Computed values

| Formula | Symmetry | Theory | Result |
|---|---|---|---|
| rubidium beryllium indium fluoride RbBeInF₄ | P2₁/m | r²SCAN shifted to the HSE06 gap | n∞ 1.65; ion-clamped dielectric constant 2.72; refractive index at a wavelength of 589 nm 1.71; long-wavelength Δn 0.133; optical anisotropy Δn (589 nm) 0.199; νd 13 |
| lead plutonium titanium oxide PbPuTiO₆ | P3̄1c | r²SCAN shifted to the HSE06 gap | n∞ 2.31; ion-clamped dielectric constant 5.34; refractive index at a wavelength of 589 nm 2.47; long-wavelength Δn 0.249; optical anisotropy Δn (589 nm) 0.341; direct absorption onset at α = 1 μm⁻¹ 2.45 eV |
| Rb₂WBr₄F₂ | C2/m | r²SCAN+U+rVV10 shifted to the HSE06 gap | n∞ 1.88; ion-clamped dielectric constant 3.54; refractive index at a wavelength of 589 nm 1.95; long-wavelength Δn 0.213; optical anisotropy Δn (589 nm) 0.274; direct absorption onset at α = 1 μm⁻¹ 2.68 eV |
| francium lithium zinc sulfide FrLiZnS₂ | I4̄m2 | r²SCAN shifted to the HSE06 gap | n∞ 2.10; ion-clamped dielectric constant 4.42; refractive index at a wavelength of 589 nm 2.18; long-wavelength Δn 0.050; optical anisotropy Δn (589 nm) 0.058; νd 19 |
| nickel manganese oxide NiMn₁₅O₃₂ | R3̄m | r²SCAN+U shifted to the HSE06 gap | n∞ 2.45; ion-clamped dielectric constant 6.02; refractive index at a wavelength of 589 nm 2.61; long-wavelength Δn 0.020; optical anisotropy Δn (589 nm) 0.035; νd 12 |
| erbium molybdenum boride ErMoB₄ | Pbam | r²SCAN shifted to the HSE06 gap | n∞ 5.34; ion-clamped dielectric constant 28.5; refractive index at a wavelength of 589 nm 3.84; long-wavelength Δn 0.473; optical anisotropy Δn (589 nm) 0.290; direct absorption onset at α = 1 μm⁻¹ 0.68 eV |
| BaHgS2 | Pmc21 | r²SCAN+rVV10 shifted to the HSE06 gap | n∞ 2.47; ion-clamped dielectric constant 6.11; refractive index at a wavelength of 589 nm 2.88; long-wavelength Δn 0.083; optical anisotropy Δn (589 nm) 0.188; direct absorption onset at α = 1 μm⁻¹ 2.05 eV |
| actinium iridium hydride AcIrH₄ | C2/c | r²SCAN shifted to the HSE06 gap + spin-orbit coupling | n∞ 2.80; ion-clamped dielectric constant 7.84; refractive index at a wavelength of 589 nm 3.42; long-wavelength Δn 0.443; optical anisotropy Δn (589 nm) 1.166; direct absorption onset at α = 1 μm⁻¹ 2.00 eV |
| Ba₂Ti₆O₁₁N₂ | C2/m | r²SCAN shifted to the HSE06 gap | n∞ 2.33; ion-clamped dielectric constant 5.45; refractive index at a wavelength of 589 nm 2.46; long-wavelength Δn 0.191; optical anisotropy Δn (589 nm) 0.245; νd 13 |
| potassium lutetium fluoride KLu₂F₇ | Cmmm | r²SCAN shifted to the HSE06 gap | n∞ 1.45; ion-clamped dielectric constant 2.09; refractive index at a wavelength of 589 nm 1.45; long-wavelength Δn 0.003; optical anisotropy Δn (589 nm) 0.003; νd 110 |
| samarium bismuth oxide SmBiO₄ | C2/c | r²SCAN shifted to the HSE06 gap | n∞ 2.22; ion-clamped dielectric constant 4.92; refractive index at a wavelength of 589 nm 2.37; long-wavelength Δn 0.089; optical anisotropy Δn (589 nm) 0.092; direct absorption onset at α = 1 μm⁻¹ 2.41 eV |
| potassium scandium chromium oxide K₂ScCrO₄ | P2/m | r²SCAN+U shifted to the HSE06 gap | n∞ 1.89; ion-clamped dielectric constant 3.59; refractive index at a wavelength of 589 nm 1.93; long-wavelength Δn 0.101; optical anisotropy Δn (589 nm) 0.112; νd 38 |